1. Ruddlesden–Popper Sr3Ti2O7 (I4/mmm), Ti on Sr's site, site 4e at 0 0 0.18: r²SCAN with HSE06 band edges (remark: further charges may be stable) (+2/+1) CTL above the VBM 3.13 eV
2. α-Al₂O₃, Zn dopant on an Al site complexed with a Ge dopant on an Al site: DFT-HSE06 (+2/+1) CTL above the VBM 0.10 eV, (+2/+1) CTL below the CBM 8.01 eV, (+1/0) CTL above the VBM 0.44 eV, (+1/0) CTL below the CBM 7.67 eV, (0/-2) CTL above the VBM 6.13 eV, (0/-2) CTL below the CBM 1.98 eV
3. HgAg₄Ge₂S₇ (Cc, no. 9), Al dopant on a Ge site, 4a (0.35, 0.33, 0.78): DFT-HSE06 (+1/0) CTL above the VBM 0.04 eV, (+1/0) CTL below the CBM 1.58 eV, (0/-1) CTL above the VBM 0.09 eV, (0/-1) CTL below the CBM 1.53 eV
4. ordered AgTe₀.₅S₁.₅ (Cc, no. 9), S monovacancy, 4a (0.26, 0.46, 0.68): DFT-HSE06 (remark: further charges may be stable) (+2/0) CTL above the VBM 0.44 eV, (+2/0) CTL below the CBM 1.83 eV
5. Cs4Mg3H10 (Cmce), Fe on Mg's site, site 4a at 0 0 0: DFT-HSE06 (+1/0) CTL above the VBM 2.30 eV, (+1/0) CTL below the CBM 1.97 eV, (0/-1) CTL above the VBM 3.91 eV, (0/-1) CTL below the CBM 0.36 eV
6. ordered GeSe₀.₅S₀.₅ (P2₁/m, no. 11), F dopant on a Se site: DD-RSH-CAM (+1/-1) CTL above the VBM 1.03 eV, (+1/-1) CTL below the CBM 0.47 eV
7. ZnCd₂O₃ (Imm2, no. 44), interstitial Cd: DFT-HSE06 (remark: further charges may be stable) (+2/+1) CTL above the VBM 1.22 eV, (+2/+1) CTL below the CBM 0.04 eV, (+1/0) CTL above the VBM 1.25 eV, (+1/0) CTL below the CBM 0.01 eV
8. SnTiCa₂Si₂O₁₀ (P1̄, no. 2), Li dopant on a Ca site: DD-RSH-CAM (remark: further charges may be stable) (0/-1) CTL above the VBM 2.66 eV, (0/-1) CTL below the CBM 4.43 eV
9. Sc₂SrS₄ (Pnma, no. 62), Sc antisite on the Sr site: r²SCAN with HSE06 band edges (remark: further charges may be stable) (+1/0) CTL above the VBM 1.89 eV, (+1/0) CTL below the CBM 0.45 eV
10. Pb5O4(SO4) (P21/c), O vacancy, site 4e at 0.14 0.67 0.21: DD-RSH-CAM (remark: further charges may be stable) (+2/0) CTL above the VBM 2.78 eV, (+2/0) CTL below the CBM 1.48 eV
11. Hg2As3Br (C2/c), Se on Br's site: DFT-HSE06 (+1/-1) CTL above the VBM 0.65 eV, (+1/-1) CTL below the CBM 0.81 eV
12. MgBe2S3 (Cc), S vacancy, site 4a at 0.36 0.23 0.63: DFT-HSE06 (remark: further charges may be stable) (+2/+1) CTL above the VBM 2.25 eV, (+2/+1) CTL below the CBM 1.87 eV, (+1/0) CTL above the VBM 2.52 eV, (+1/0) CTL below the CBM 1.60 eV
13. SnSrO₃ (Imma, no. 74), Sm dopant on a Sr site: DFT-HSE06 (remark: further charges may be stable; The perfect crystal gains by a distortion that a defect or a carrier set off in another calculation, so it is probably unstable at 0 K, and these numbers are for the undistorted form; 4f levels left out) (+1/0) CTL above the VBM 3.45 eV, (+1/0) CTL below the CBM 0.02 eV
14. orthorhombic TiCaO₃ (Pnma, no. 62), interstitial O: DFT-HSE06 (remark: By its imaginary polar vibration the perfect crystal would distort at 0 K, and these numbers are for the undistorted form) (+2/0) CTL above the VBM 1.07 eV, (+2/0) CTL below the CBM 2.85 eV, (0/-2) CTL above the VBM 2.76 eV, (0/-2) CTL below the CBM 1.16 eV
15. Ga₂O₃ (Pbcn, no. 60), F dopant on an O site, 4c site (0, 0.95, 0.25): r²SCAN with HSE06 band edges (+1/0) CTL above the VBM 4.28 eV, (+1/0) CTL below the CBM 0.01 eV
16. Mo₃Y₂O₁₂ (P4̄2₁m, no. 113), Co dopant on a Mo site, 4e (0.21, 0.71, 0.64): r²SCAN with HSE06 band edges (+1/0) CTL above the VBM 1.43 eV, (+1/0) CTL below the CBM 3.59 eV, (0/-1) CTL above the VBM 2.16 eV, (0/-1) CTL below the CBM 2.86 eV, (-1/-2) CTL above the VBM 3.14 eV, (-1/-2) CTL below the CBM 1.88 eV
17. hexagonal La2O3 (P-3m1), C on La's site: PBE0 (remark: C_La(-5) may not be converged; C_La can rearrange into a lower defect; the host may rearrange around C_La(-5); the host may rearrange around C_La(-4)) (-4/-5) CTL above the VBM 4.80 eV
18. CaAl2Si2-type Cd₂BaAs₂, interstitial H atom: r²SCAN+rVV10 with HSE06 band edges (+1/-1) CTL above the VBM 0.54 eV, (+1/-1) CTL below the CBM 0.45 eV
19. In₄₀O₆₀ glass, Pd dopant on an In site, avg. over sites: DFT-HSE06 (remark: this method failed its lab check; a learned potential made the glass; only 2 of 6 sites gave a value) (-2/-3) CTL above the VBM 3.40 eV, (-2/-3) CTL below the CBM -1.34 eV
20. ZnO, Cu dopant on a Zn site complexed with an Al dopant on a Zn site: DFT-r2SCAN (+1/0) CTL above the VBM 1.20 eV
21. t-Te, Br substitutional: DFT-HSE06 (+1/0) CTL above the VBM 0.52 eV, (0/-1) CTL above the VBM 0.59 eV
22. monoclinic HfO₂ (P2₁/c, no. 14), interstitial F atom complexed with a C dopant on an O site: DFT-HSE06 (remark: C_O–F_i(+4) can rearrange into a lower defect; C_O–F_i(+3) can rearrange into a lower defect; C_O–F_i can rearrange into a lower defect) (+4/+3) CTL above the VBM 1.84 eV, (+4/+3) CTL below the CBM 3.85 eV
23. Zn₃SeS₂ (Cc, no. 9), interstitial H atom: DD-RSH-CAM (+1/-1) CTL above the VBM 2.34 eV, (+1/-1) CTL below the CBM 1.31 eV
24. α-FeP4 (P21/c), C on P's site, site 4e at 0.49 0.22 0.97: r²SCAN with HSE06 band edges (0/-1) CTL above the VBM 0.78 eV, (0/-1) CTL below the CBM 1.26 eV
25. GaZn₂AgO₄ (I4̄2m, no. 121), Zn antisite on the Ag site: DFT-HSE06 (remark: further charges may be stable) (+1/0) CTL above the VBM 1.62 eV, (+1/0) CTL below the CBM 0.03 eV
26. ZrIn₃Sc₃Se₈ (R3̄m, no. 166), Sc antisite on the Zr site: DFT-HSE06 (0/-1) CTL above the VBM 0.00 eV, (0/-1) CTL below the CBM 0.29 eV
27. 4H-SiC, Mn dopant on a C site, 2a (0, 0, 0.19): r²SCAN with HSE06 band edges (+2/+1) CTL above the VBM 1.34 eV, (+2/+1) CTL below the CBM 1.80 eV, (+1/0) CTL above the VBM 2.06 eV, (+1/0) CTL below the CBM 1.08 eV, (0/-1) CTL above the VBM 2.69 eV, (0/-1) CTL below the CBM 0.45 eV
28. HgZnSe2 (Pna21), Cr on Zn's site: r²SCAN+rVV10 with HSE06 band edges (+2/+1) CTL above the VBM 0.22 eV, (+2/+1) CTL below the CBM 0.85 eV, (+1/0) CTL above the VBM 0.80 eV, (+1/0) CTL below the CBM 0.27 eV
29. TiMg₆O₈ (Fm3̄m, no. 225), Ti monovacancy: DFT-HSE06 (-3/-4) CTL above the VBM 3.26 eV, (-3/-4) CTL below the CBM 2.21 eV
30. monoclinic Cu2GeS3 (Cc), Ge on Cu's site, site 4a at 0.0 0.25 0.5: r²SCAN with HSE06 band edges (remark: further charges may be stable) (+2/+1) CTL above the VBM 0.11 eV, (+2/+1) CTL below the CBM 1.09 eV, (+1/0) CTL above the VBM 1.18 eV, (+1/0) CTL below the CBM 0.02 eV
31. Pd₂La₂O₅ (P4₂/m, no. 84), N dopant on an O site, 8k site at (0.2, 0.59, 0.24): DFT-HSE06 (0/-1) CTL above the VBM 1.50 eV, (0/-1) CTL below the CBM 1.37 eV
32. BeCd₂O₃ (Cmc2₁, no. 36), interstitial O: DFT-HSE06 (+1/0) CTL above the VBM 0.59 eV, (+1/0) CTL below the CBM 1.56 eV